SiSe2 in C2/c / HSE06 / ⟨d_NN⟩ (Se site, 2-fold coordination): 2.288 Å
Hf2SnS2Se4 in P3m1, biaxially strained by +1.5% in the (0001) plane / r2SCAN+D3(BJ) / lowest Γ-point phonon frequency excluding acoustic modes (imaginary reported as negative): 17.22 cm^-1
MgPbP2 in I-42d, uniaxial strain ε = +1.6% along [001] / PBEsol / m_h* (harmonic average over directions): 0.146 m0 / median optical transition energy E_med: 2.544 eV / strain energy per atom: 0.819 meV per atom / longitudinal stress in uniaxial tension (+) or compression (−): 0.648 GPa
La5Ir4Sn10 (100) in P4/mbm, outermost layer a half-occupied layer of LaSn2, subsurface Ir, Sn, La, Sn, Sn, La, Sn, Ir, Ir, Sn, La, Sn, Sn, La, Sn, Ir, LaSn2 and Ir / r2SCAN / workfunction: 3.88 eV
SrHfPt in P4/nmm / r2SCAN (remark: metallic, and in good metals electrons carry most of the heat) / Wiedemann–Franz estimate of κ_e at T = 300 K: 22 W/m·K / Pugh's ratio B/G: 2.29 / speed of sound (longitudinal): 3.17 km/s / shear-wave speed c_s: 1.67 km/s / Debye velocity: 1.86 km/s / θ_Debye: 185 K / minimum lattice thermal conductivity: 0.40 W/m·K
NaTl3Be2Cl8 in P-3m1 / r2SCAN+rVV10 / hole effective mass in the ab plane: 4.1 m0 / effective hole mass along the crystallographic c axis: 0.65 m0
TaSn2 in Fddd, (010) surface / r2SCAN / surface energy σ: 1.22 J m⁻²
CaLa2GeO6 in R-3 / N12 / computed E_g (direct): 3.668 eV